Simulation summary

| crystal | symmetry | case | theory | remark | result |
|---|---|---|---|---|---|
| Na2CrHf2S6 | C2/m | - | r2SCAN shifted to the HSE06 gap | - | zero-frequency electronic refractive index 2.55; clamped-ion dielectric permittivity ε(∞) 6.50; refractive index at a wavelength of 589 nm 2.42; optical anisotropy Δn in the long-wavelength limit 0.567; double refraction for 589 nm light 0.255; direct-transition absorption onset at α = 1 × 10⁴ cm⁻¹ 1.51 eV |
| CoGaNbO6 | No. 13 | - | r2SCAN+U | - | largest local moment 1.05 μ_B; magnetization 0.00 T; energy change from FM to the most stable non-FM ordering -18 meV per magnetic atom |
| amorphous Mo50Si32Ta18 | - | - | r2SCAN meta-GGA | a learned potential made the glass; this method failed its lab check | total thermal conductivity at 600 K 9.16 W/(m·K) |
| PbSnS<sub>3</sub> | C2/m | on the lattice of BaSnS3 | DFT (PBEsol) | - | lowest zone-center optical phonon frequency (negative if imaginary) -52.04 cm-1 |
| Ta5NbMn4 | P4/mmm | - | r2SCAN meta-GGA | - | bulk modulus K 236 GPa |
| Mo2Re2SSe7 | Cm | +0.8% uniaxial strain along [001] | r2SCAN+D3(BJ) | - | lattice parameter a 26.50 Å; lattice parameter b 3.211 Å; unit-cell parameter c 5.824 Å; volumetric mass density 7.892 g cm⁻³; average nearest-neighbor distance 2.479 Å; min. S–1NN distance 2.348 Å |
| TaMoFe<sub>4</sub>GaGe | P4/mmm | - | r2SCAN meta-GGA | - | net magnetization 0.0 μB per atom |
| Tl2SrP2O6 | C2/m | - | r2SCAN meta-GGA | - | average Bader charge of Tl 0.79 e; average Bader charge of Sr 1.70 e; average Bader charge of P 3.03 e; average Bader charge of O -1.56 e |
| Sr<sub>2</sub>Ta<sub>2</sub>O<sub>5</sub>N | P4/mmm | - | r2SCAN meta-GGA | - | elastic modulus c<sub>11</sub> 415 GPa; elastic modulus c<sub>12</sub> 102 GPa; elastic modulus c<sub>13</sub> 101 GPa; elastic modulus c<sub>33</sub> 418 GPa; elastic modulus c<sub>44</sub> 92.2 GPa; elastic modulus c<sub>66</sub> 84.7 GPa |
| AsTeSe | C2/m | holes | HSE06 + SOC | - | maximum PF/τ at 300 K with a Seebeck coefficient of at least 100 μV/K in magnitude 17 ×10¹⁰ W/(m K² s) |
| Ba<sub>3</sub>HfTa<sub>4</sub>O<sub>15</sub> | Pc | - | r2SCAN meta-GGA | - | electron effective mass m<sub>e</sub>* along the a direction 0.44 mₑ; b-axis electron effective mass 5.4 mₑ; conduction-band effective mass along c 6.6 mₑ |
| TiNi<sub>4</sub>Pt<sub>3</sub> | I4/mmm | - | r2SCAN meta-GGA | - | worst-axis ρ<sub>0λ</sub> 22.6 ×10⁻¹⁶ Ω m²; spin polarization of the current 18 % |
| Cu3Cr8SnS16 | R3m | - | HSE06 hybrid DFT | - | calculated energy gap for one spin direction 0.45 eV |
| NaBr (100) on top of ThOTe (001), fit 2 | - | - | r2SCAN+rVV10 | - | work of separation 0.189 J/m2; minimum interfacial distance 3.50 Å; interface dipole Δ -0.0346 eV |
| Cs<sub>2</sub>EuNb<sub>6</sub>Br<sub>18</sub> | R-3 | - | r2SCAN+rVV10 | - | opposite-spin valence band edge below the VBM 1.11 eV; E<sub>CBM</sub>(opposite spin) − E<sub>CBM</sub> 0.02 eV |
| Zr3Pt2NiGe3 | P3m1 | -1% biaxial strain in the (11-20) plane | PET-OMAD-S (machine-learned potential) | - | atomic volume 18 Å3/atom |
| Ru (0001) on top of Os (0001) | - | - | r2SCAN+rVV10 | - | work of separation 6.77 J/m2; minimum interfacial distance 2.65 Å; work function of the film minus that of the substrate -0.375 eV |
| Y<sub>4</sub>ZrAs<sub>5</sub> | I4/m | - | r2SCAN meta-GGA | - | plasma frequency 3.28 eV; Fermi velocity v<sub>F</sub> (rms) 6.89 ×10⁵ m/s; ρ<sub>0λ</sub> product 31.7 ×10⁻¹⁶ Ω m²; minimum plasma frequency 3.20 eV; Drude plasma energy (maximum over directions) 3.45 eV; resistivity scaling figure of merit ρλ for the best axis 29.1 ×10⁻¹⁶ Ω m² |
| Nb<sub>2</sub>C | P-3m1 | - | DFT-LDA | - | DOS near E<sub>F</sub> (about ±0.2 eV) 0.497 states/eV per atom |
| Mn<sub>2</sub>Se<sub>3</sub>S | P-3m1 | - | r2SCAN+rVV10 | - | manganese 3d occupation number per atom 5.3; occupied Mn 3d band center relative to the Fermi level -3.70 eV; selenium 4p occupation number per atom 4.5; occupied Se 4p band center relative to the Fermi level -3.23 eV; sulfur 3p occupation number per atom 4.6; occupied S 3p band center relative to the Fermi level -3.56 eV |
| Ba<sub>2</sub>AgSn | Fm-3m | - | r2SCAN meta-GGA | - | reflectance at a wavelength of 450 nm 55 %; reflectance at a wavelength of 550 nm 48 %; reflectance at a wavelength of 633 nm 41 %; reflectance at a wavelength of 650 nm 42 % |
| CaSiP2 | P41212 | at 600 K | r2SCAN meta-GGA | - | κ<sub>L</sub> along a 1.2 W/(m·K); κ<sub>L</sub> along b 1.2 W/(m·K); c-axis lattice thermal conductivity 1.1 W/(m·K) |
| Sr<sub>2</sub>Sn (100) on top of NaHF<sub>2</sub> (11-20) | - | - | r2SCAN+rVV10 | - | work of separation 0.65 J/m2; minimum interfacial distance 2.46 Å; interface dipole Δ 0.52 eV |
| CdZn<sub>3</sub>S<sub>2</sub>Se<sub>2</sub> | Cmm2 | - | DFT-LDA | - | calculated band gap 1.1 eV |
| Y<sub>2</sub>C electride | - | - | r2SCAN+rVV10 | - | volume dependence of the magnetic moment, ∂ln m/∂ln V 0.44; inverse volume compressibility 65.0 GPa |
| Ce<sub>2</sub>HfO<sub>6</sub> | P-3m1 | -2% uniaxial strain along [0001] | DFT (PBEsol) | - | atomic volume 12 Å3/atom |
| C<sub>12</sub>H<sub>12</sub>F<sub>3</sub>NO<sub>3</sub>S | P1 | - | HSE06 hybrid DFT | - | calculated smallest direct gap 5.02 eV; calculated band gap with SOC 5.02 eV |
| V<sub>6</sub>Mo<sub>5</sub>Al | Immm | - | r2SCAN meta-GGA | - | DOS at E<sub>F</sub> 0.69 per eV per atom |
| AsTeS<sub>2</sub> | P1 | positive charge carriers (holes) | HSE06 + SOC | - | thermopower at 300 K for a doping level of 1e+18 cm⁻³ 587 uV/K; thermopower at 300 K for a doping level of 1e+19 cm⁻³ 391 uV/K; thermopower at 300 K for a doping level of 1e+20 cm⁻³ 206 uV/K; thermopower at 300 K for a doping level of 1e+21 cm⁻³ 51 uV/K |
| MgAlON | Pca2<sub>1</sub> | at 600 K | r2SCAN meta-GGA | - | 50% thermal conductivity accumulation frequency 145 cm-1; 90% thermal conductivity accumulation frequency 370 cm-1 |
| Heusler Co<sub>2</sub>MnGa | Fm-3m | - | r2SCAN meta-GGA | - | width of the hyperbolic energy window 0.00 eV; CIELAB chroma C*<sub>ab</sub> 6; lightness index L* 76; a* (+ red, − green) 0.00; CIELAB yellow-blue coordinate b* -6; minimum plasma frequency over polarization directions 3.27 eV |
| HfSn<sub>2</sub>S<sub>3</sub>Se<sub>3</sub> | R3 | - | HSE06+D3(BJ) | - | heat of formation -0.9 eV per atom |